1. O₆₆.₆₇Ti₃₃.₃₃ glass, O self-interstitial (Oᵢ), mean across sites, Fermi energy at the valence band edge, with molecular O₂ as the reference state: HSE06 (remark: this method failed its lab check; a learned potential made the glass) formation energy of the +1 charge state -0.63 eV, formation energy of the 0 charge state 1.14 eV, formation energy of the -1 charge state 3.88 eV, formation energy of the -2 charge state 5.57 eV
2. Mg₃Y₂La₃ in Immm: r2SCAN number of electrons in occupied 5d states per La atom 2.7, barycentre of the filled part of the La 5d band referenced to the Fermi energy -1.05 eV, number of electrons in occupied 4f states per La atom 0.1, barycentre of the filled part of the La 4f band referenced to the Fermi energy -0.57 eV, number of electrons in occupied 4d states per Y atom 2.1, barycentre of the filled part of the Y 4d band referenced to the Fermi energy -0.84 eV
3. Ga₄Ir₂NiSr in R-3m: r2SCAN number of electrons in occupied 3d states per Ni atom 8.9, barycentre of the filled part of the Ni 3d band referenced to the Fermi energy -2.07 eV, number of electrons in occupied 5d states per Ir atom 8.1, barycentre of the filled part of the Ir 5d band referenced to the Fermi energy -2.96 eV, number of electrons in occupied 4s states per Ga atom 1.2, barycentre of the filled part of the Ga 4s band referenced to the Fermi energy -7.03 eV
4. NbSBr in F-43m: r2SCAN unsigned quadrupole coupling constant (QCC) of S 2.88 MHz, frequency of the uppermost S NQR line 1.44 MHz, bromine electric field gradient (V_zz) -12.1 ×10²¹ V/m², (V_xx − V_yy)/V_zz at the Br site 0.05, unsigned quadrupole coupling constant (QCC) of Br 90.3 MHz, frequency of the uppermost Br NQR line 45.2 MHz
5. GaCo₄CuSe₈ in F-43m: r2SCAN avg. Bader vol. (Cu) 15.5 Å^3, avg. Bader vol. (Co) 10.3 Å^3, avg. Bader vol. (Ga) 15.1 Å^3, avg. Bader vol. (Se) 23.0 Å^3
6. AgPd₅Ni₃ in I4mm: PBEsol bulk modulus B 193 GPa
7. Ga₂Zr₂Sc in P4/mbm, (310) facet: r2SCAN surface energy 1.70 J/m²
8. K₃Sb(0001) [P6₃/mmc] covered by LaPb₃(111) [Pm-3m]: r²SCAN+rVV10 with HSE06 band edges (remark: this method failed a lab check: a barrier's change between two metals on one substrate) Φ_Bn -0.0173 eV, Φ_Bp 0.886 eV
9. stannite CdCu₂SiTe₄, Si-on-Cu antisite (Si_Cu), in the growth limit that most favours this defect: r²SCAN+rVV10 with HSE06 band edges formation energy in the +3 charge state with the Fermi level at the valence band maximum 1.39 eV, formation energy in the +2 charge state with the Fermi level at the valence band maximum 1.56 eV, formation energy in the +1 charge state with the Fermi level at the valence band maximum 1.50 eV, formation energy in the 0 charge state with the Fermi level at the valence band maximum 2.54 eV, formation energy in the -1 charge state with the Fermi level at the valence band maximum 3.83 eV
10. Pd₃Hf₂Ca in P4/mmm: r2SCAN number of electrons in occupied 5d states per Hf atom 2.9, barycentre of the filled part of the Hf 5d band referenced to the Fermi energy -2.87 eV, number of electrons in occupied 4d states per Pd atom 9.2, barycentre of the filled part of the Pd 4d band referenced to the Fermi energy -3.81 eV
11. Ta₂ZrC₃ in Immm: r2SCAN bulk modulus B 302 GPa
12. Sr5Al2Sb6 in Pbam: r²SCAN+rVV10 mass per unit volume 4.80 g/cc, decomposition energy (negative if stable) -9 meV/atom, crystal binding energy relative to isolated atoms 3.61 eV per atom; vs measured: Sr5Al2Sb6 (orthorhombic, Pnma): density = 4.83 g/cm³ (X-ray density)
13. VPd6Te in P4/mmm: r2SCAN bulk modulus B 158 GPa
14. Mg₃Ca₂ in P4/mmm: r2SCAN bulk modulus B 28 GPa
15. EuB3O6 in C2/c: r2SCAN (remark: has imaginary modes; without LO-TO splitting) maximum zone-center phonon frequency (no LO-TO splitting) 1403 cm^-1
16. Sc₂BC₂ in I4/mmm: r2SCAN a-axis resistivity at 300 K 30 uOhm cm, ρ (I ∥ c) at 300 K 12 uOhm cm